First-principles data

r²SCAN run on HfCoBC (P4/nmm) finished: mean atoms-in-molecules (AIM) charge on Hf = 2.10 e, mean atoms-in-molecules (AIM) charge on Co = -0.16 e, mean atoms-in-molecules (AIM) charge on B = 0.30 e, mean atoms-in-molecules (AIM) charge on C = -2.24 e
r²SCAN run on HfCo12B6 (R-3m) finished: mean atoms-in-molecules (AIM) charge on Hf = 1.91 e, mean atoms-in-molecules (AIM) charge on Co = 0.02 e, mean atoms-in-molecules (AIM) charge on B = -0.36 e
r2SCAN+rVV10 run on AuSn4As2 (P-1) finished: mean atoms-in-molecules (AIM) charge on Au = -0.86 e, mean atoms-in-molecules (AIM) charge on Sn = 0.57 e, mean atoms-in-molecules (AIM) charge on As = -0.70 e
r2SCAN+U run on Tl2UI2Br4 (C2/m) finished: mean atoms-in-molecules (AIM) charge on Tl = 0.73 e, mean atoms-in-molecules (AIM) charge on U = 2.18 e, mean atoms-in-molecules (AIM) charge on I = -0.58 e, mean atoms-in-molecules (AIM) charge on Br = -0.62 e
r²SCAN run on Ca3Cu7Ge4 (Imm2) finished: mean atoms-in-molecules (AIM) charge on Ca = 1.36 e, mean atoms-in-molecules (AIM) charge on Cu = -0.24 e, mean atoms-in-molecules (AIM) charge on Ge = -0.61 e
r2SCAN+U run on Cu3Co4O12 (Im-3) finished: mean atoms-in-molecules (AIM) charge on Cu = 1.38 e, mean atoms-in-molecules (AIM) charge on Co = 1.64 e, mean atoms-in-molecules (AIM) charge on O = -0.89 e
r2SCAN+U+rVV10 run on FrFeBr4 (P21/c) finished: mean atoms-in-molecules (AIM) charge on Fr = 0.87 e, mean atoms-in-molecules (AIM) charge on Fe = 1.41 e, mean atoms-in-molecules (AIM) charge on Br = -0.57 e
r²SCAN run on Ag2BeGeO4 (I-4) finished: mean atoms-in-molecules (AIM) charge on Ag = 0.63 e, mean atoms-in-molecules (AIM) charge on Be = 1.77 e, mean atoms-in-molecules (AIM) charge on Ge = 2.45 e, mean atoms-in-molecules (AIM) charge on O = -1.37 e
r²SCAN run on MgMnRh4Ga2 (P4/mmm) finished: mean atoms-in-molecules (AIM) charge on Mg = 1.61 e, mean atoms-in-molecules (AIM) charge on Mn = 0.88 e, mean atoms-in-molecules (AIM) charge on Rh = -0.87 e, mean atoms-in-molecules (AIM) charge on Ga = 0.49 e
r²SCAN run on CaRuF5 (P21/c) finished: mean atoms-in-molecules (AIM) charge on Ca = 1.71 e, mean atoms-in-molecules (AIM) charge on Ru = 1.83 e, mean atoms-in-molecules (AIM) charge on F = -0.71 e
r²SCAN run on Pd6ScO8 (Fm-3m) finished: mean atoms-in-molecules (AIM) charge on Pd = 0.96 e, mean atoms-in-molecules (AIM) charge on Sc = 2.17 e, mean atoms-in-molecules (AIM) charge on O = -0.99 e
r²SCAN run on Ba2Pt2Ge (C2/c) finished: mean atoms-in-molecules (AIM) charge on Ba = 1.21 e, mean atoms-in-molecules (AIM) charge on Pt = -1.10 e, mean atoms-in-molecules (AIM) charge on Ge = -0.22 e
r²SCAN run on ZrTaZn6 (P4/mmm) finished: mean atoms-in-molecules (AIM) charge on Zr = 1.37 e, mean atoms-in-molecules (AIM) charge on Ta = 0.81 e, mean atoms-in-molecules (AIM) charge on Zn = -0.36 e
r²SCAN run on Zr4Ni3Cu (Pmm2) finished: mean atoms-in-molecules (AIM) charge on Zr = 1.43 e, mean atoms-in-molecules (AIM) charge on Ni = -1.47 e, mean atoms-in-molecules (AIM) charge on Cu = -1.33 e
r²SCAN run on La2NiPtC (P4/mmm) finished: mean atoms-in-molecules (AIM) charge on La = 1.57 e, mean atoms-in-molecules (AIM) charge on Ni = -0.14 e, mean atoms-in-molecules (AIM) charge on Pt = -1.54 e, mean atoms-in-molecules (AIM) charge on C = -1.47 e
r²SCAN run on Ti3In3Al2 (P-62m) finished: mean atoms-in-molecules (AIM) charge on Ti = 0.91 e, mean atoms-in-molecules (AIM) charge on In = -0.51 e, mean atoms-in-molecules (AIM) charge on Al = -0.59 e
r²SCAN run on YAgTe2O8 (I-4) finished: mean atoms-in-molecules (AIM) charge on Ag = 0.81 e, mean atoms-in-molecules (AIM) charge on Y = 2.36 e, mean atoms-in-molecules (AIM) charge on Te = 3.22 e, mean atoms-in-molecules (AIM) charge on O = -1.20 e
r²SCAN run on CsTl2BiF6 (P21/c) finished: mean atoms-in-molecules (AIM) charge on Cs = 0.92 e, mean atoms-in-molecules (AIM) charge on Tl = 0.86 e, mean atoms-in-molecules (AIM) charge on Bi = 2.21 e, mean atoms-in-molecules (AIM) charge on F = -0.81 e
r²SCAN run on CaY2BiO6 (R3) finished: mean atoms-in-molecules (AIM) charge on Ca = 1.59 e, mean atoms-in-molecules (AIM) charge on Y = 2.23 e, mean atoms-in-molecules (AIM) charge on Bi = 2.10 e, mean atoms-in-molecules (AIM) charge on O = -1.36 e
r²SCAN run on monoclinic Cu2SiS3 finished: mean atoms-in-molecules (AIM) charge on Cu = 0.55 e, mean atoms-in-molecules (AIM) charge on Si = 2.54 e, mean atoms-in-molecules (AIM) charge on S = -1.21 e
r²SCAN run on Na2UZrN4 (P2/m) finished: mean atoms-in-molecules (AIM) charge on Na = 0.85 e, mean atoms-in-molecules (AIM) charge on U = 2.47 e, mean atoms-in-molecules (AIM) charge on Zr = 2.34 e, mean atoms-in-molecules (AIM) charge on N = -1.63 e
r2SCAN+U run on KNa2CoO4 (I-42m) finished: mean atoms-in-molecules (AIM) charge on K = 0.84 e, mean atoms-in-molecules (AIM) charge on Na = 0.88 e, mean atoms-in-molecules (AIM) charge on Co = 1.72 e, mean atoms-in-molecules (AIM) charge on O = -1.08 e
r²SCAN run on SrGa2Si2 (I4/mmm) finished: mean atoms-in-molecules (AIM) charge on Sr = 1.39 e, mean atoms-in-molecules (AIM) charge on Ga = -0.15 e, mean atoms-in-molecules (AIM) charge on Si = -0.55 e
r2SCAN+rVV10 run on C10H12Cl2N4O2Zn (P-1) finished: mean atoms-in-molecules (AIM) charge on Zn = 1.23 e, mean atoms-in-molecules (AIM) charge on C = 0.44 e, mean atoms-in-molecules (AIM) charge on O = -1.04 e, mean atoms-in-molecules (AIM) charge on N = -1.18 e, mean atoms-in-molecules (AIM) charge on H = 0.21 e, mean atoms-in-molecules (AIM) charge on Cl = -0.69 e
r2SCAN+rVV10 run on Hg3Tl2S2 (Cmmm) finished: mean atoms-in-molecules (AIM) charge on Hg = 0.12 e, mean atoms-in-molecules (AIM) charge on Tl = 0.56 e, mean atoms-in-molecules (AIM) charge on S = -0.75 e
r²SCAN run on Ca3MoO6 (R-3) finished: mean atoms-in-molecules (AIM) charge on Ca = 1.59 e, mean atoms-in-molecules (AIM) charge on Mo = 2.89 e, mean atoms-in-molecules (AIM) charge on O = -1.28 e
r²SCAN run on V6MnFe (Pm-3) finished: mean atoms-in-molecules (AIM) charge on V = 0.41 e, mean atoms-in-molecules (AIM) charge on Mn = -1.10 e, mean atoms-in-molecules (AIM) charge on Fe = -1.38 e
r²SCAN run on Li2AgTcF8 (Cmmm) finished: mean atoms-in-molecules (AIM) charge on Li = 0.93 e, mean atoms-in-molecules (AIM) charge on Ag = 1.24 e, mean atoms-in-molecules (AIM) charge on Tc = 2.46 e, mean atoms-in-molecules (AIM) charge on F = -0.69 e
r²SCAN run on Pd5Se8 (F-43m) finished: mean atoms-in-molecules (AIM) charge on Pd = 0.28 e, mean atoms-in-molecules (AIM) charge on Se = -0.17 e
r2SCAN+rVV10 run on Cr2TiTe4 (C2/m) finished: mean atoms-in-molecules (AIM) charge on Cr = 0.97 e, mean atoms-in-molecules (AIM) charge on Ti = 1.35 e, mean atoms-in-molecules (AIM) charge on Te = -0.82 e
r2SCAN+rVV10 run on Ge(IO3)4 (P-1) finished: mean atoms-in-molecules (AIM) charge on Ge = 2.60 e, mean atoms-in-molecules (AIM) charge on I = 2.74 e, mean atoms-in-molecules (AIM) charge on O = -1.13 e
r²SCAN run on HfCuGa (P63mc) finished: mean atoms-in-molecules (AIM) charge on Hf = 1.55 e, mean atoms-in-molecules (AIM) charge on Cu = -0.84 e, mean atoms-in-molecules (AIM) charge on Ga = -0.71 e